DFT results

HSE06 hybrid DFT run on Ba2SrCl6 [P-62m], +4.5% shear strain between [1-100] and [0001] finished: calculated Eg (direct) = 5.558 eV
r2SCAN meta-GGA run on C_Ge at the NiGe(001)/Ge(001) interface, 1.03×10¹⁴ cm⁻² (remark: another sort of site lies lower; the contact is strongly strained; an idealized interface; this method failed its lab check) finished: total energy with the impurity replacing Ge in the interior of Ge minus that with it at the main interface site = 0.69 eV, E(Ge site, 7th Ge atomic layer) − E(main interface site) = 0.60 eV, E(Ge site, 3rd atomic layer of Ge) − E(main interface site) = 0.15 eV, site energy when replacing a host atom in the second germanium atomic layer, with the main interface site taken as zero = 0.03 eV, relative energy E_rel on a lattice site in the 1st atomic plane of Ge (main interface site taken as zero) = 0.00 eV, ΔE (interface interstitial minus main interface site) = -0.52 eV
r2SCAN+U+rVV10 run on (VO)₂F₄·3H₂O [C2/c, No. 15] finished: elastic stiffness constant C44 = 26.6 GPa, elastic stiffness constant C55 = 21.2 GPa, elastic stiffness constant C66 = 21.7 GPa, elastic stiffness constant C15 = -0.1 GPa, elastic stiffness constant C25 = -0.1 GPa, elastic stiffness constant C35 = 6.5 GPa
r2SCAN meta-GGA run on Sc3HfN4 [Cmmm] (remark: metallic, and in good metals electrons carry most of the heat) finished: carrier thermal conductivity at 300 K according to the Wiedemann–Franz law = 72 W m-1 K-1, bulk modulus divided by modulus of rigidity = 1.27, longitudinal sound velocity = 8.37 km/s, vt = 5.18 km/s, average sound velocity = 5.72 km/s, ΘD = 756 K, minimum lattice thermal conductivity = 2.1 W m-1 K-1
HSE06 hybrid DFT run on TlNO₂ [P3₁21, No. 152] finished: calculated bandgap energy = 2.96 eV
DFT (PBEsol) run on RuBi2 [Fm-3m] (remark: without LO-TO splitting) finished: highest Γ-point phonon frequency = 142 cm^-1
HSE06 hybrid DFT run on h-BN, Be-Be pair (BeB–BeB) (remark: shallow levels aren't counted) finished: highest thermodynamically stable charge state = 1 e, lower limit of the stable charge-state range = -2 e
r2SCAN meta-GGA run on La2Mg4PtAg [Amm2] finished: shear modulus of elasticity = 26.2 GPa, modulus of elasticity in tension = 67.9 GPa, Poisson coefficient = 0.29, mass per unit volume = 5.77 g/cm^3, K = 54.6 GPa, Ranganathan–Ostoja-Starzewski anisotropy index = 1.0
SOGGA11 run on TiSOCl₆ [P1̄, No. 2], -2% isotropic strain within the (001) plane (remark: doubtful) finished: electron effective mass = 3.34 m₀
SevenNet-l3i5+D3(BJ) (machine-learned potential) run on Hf2ZrSnS8 [P1] finished: cell volume per atom = 22.0 Å³/atom
r2SCAN meta-GGA run on Ti₁₀O₁₉ [C2/m, No. 12] (remark: the magnetic order is undecided) finished: largest local moment = 0.08 μ_B, saturation magnetization = 0.01 T, absolute spin polarisation at the Fermi level = 30 %, energy of the lowest non-ferromagnetic order relative to the ferromagnetic state = 1 meV per magnetic atom
r2SCAN meta-GGA run on IrMg₃Ca₂ [P6₃/mmc, No. 194] finished: N(EF) including spin-orbit coupling = 0.77 per eV per atom, cohesive energy including spin-orbit coupling = 2.83 eV atom⁻¹
DFT (PBEsol) run on Sn₇In [I4̄2m, No. 121] finished: N(E) within ~0.2 eV of EF = 0.448 states/eV per atom
r2SCAN meta-GGA run on InZn₃CuS₅(012̄) slab [P1, No. 1], CuS-terminated, with InS beneath and, on the other side, Cu-terminated, with S beneath finished: average surface energy = 0.56 J m-2, azimuthally averaged mean surface stress (tensile > 0) = 0.0 N/m
r2SCAN+rVV10 run on C₁₄H₂₂I₂N₂O₄PtS₂ [P1̄, No. 2] finished: energy above the convex hull = 223 meV atom⁻¹, energy of cohesion = 4.41 eV atom⁻¹, mass per unit volume = 2.50 g/cm^3, DFT+SOC formation energy = -0.244 eV atom⁻¹
r2SCAN+rVV10 run on SrS₂(112) [I4/mcm]/LaYO₃(100) [Pnma] junction finished: interfacial work of separation = 1.45 J m-2, closest atomic contact across the interface = 2.32 Å, interface dipole potential step ΔV = -0.345 eV
r2SCAN meta-GGA run on Pd₄Ba₂GeSb₃ [P4̄m2, No. 115] finished: hyperbolic window width = 0.00 eV, average interband ε₂ between 800 and 2500 nm = 29
r2SCAN meta-GGA run on SrAu₄As₂ [R3̄m, No. 166] finished: mass per unit volume = 11.53 g/cm^3, ⟨dNN⟩ = 2.708 Å, a-axis lattice constant = 4.552 Å, c lattice constant = 24.70 Å, d_avg (Au site to first-shell neighbours) = 2.908 Å
rVV10 run on C₄H₁₂AuN₂O₆ [C2/c, No. 15], at the lattice parameters of C₄H₁₂CuN₂O₆ finished: N(E) within ~0.4 eV of EF = 0.111 states/eV per atom
HSE06 hybrid DFT run on FeLiI₄ [I4̄, No. 82] finished: polycrystalline shear modulus in the Voigt-Reuss-Hill approximation = 2.64 GPa, isotropic Young's modulus in the Voigt–Reuss–Hill (VRH) scheme = 6.47 GPa, highest phonon frequency at q = 0 for the cell used in the calculation = 275.6 cm^-1, largest on-site spin moment = 3.947 μ_B, VRH Poisson's ratio = 0.225, polycrystalline longitudinal sound velocity = 1.427 km/s
r2SCAN meta-GGA run on ScCuTe₂ [I4̄2d, No. 122] finished: cell volume per atom = 30.4 Å³/atom
r2SCAN+rVV10 shifted to the HSE06 gap run on Rb2MgPu2S6 [C2/m] finished: calculated absorption onset relative to the band gap = 0.19 eV, E_onset (direct absorption, α = 10/μm) = 2.07 eV, theoretical maximum power conversion efficiency of a 0.5 μm thick solar cell from direct absorption = 21.4 %
r2SCAN meta-GGA run on Be₅Ir [F4̄3m, No. 216] finished: E_form = -0.43 eV atom⁻¹
r2SCAN+rVV10 shifted to the HSE06 gap run on C₇H₆O₂ [P2₁/c, No. 14] finished: E_onset (direct absorption, α = 1/μm) = 3.92 eV, calculated absorption onset relative to the band gap = 0.03 eV, E_onset (direct absorption, α = 10/μm) = 3.93 eV, coefficient of direct absorption for 589 nm light = 0.00 per μm, theoretical maximum power conversion efficiency of a 0.5 μm thick solar cell from direct absorption = 0.1 %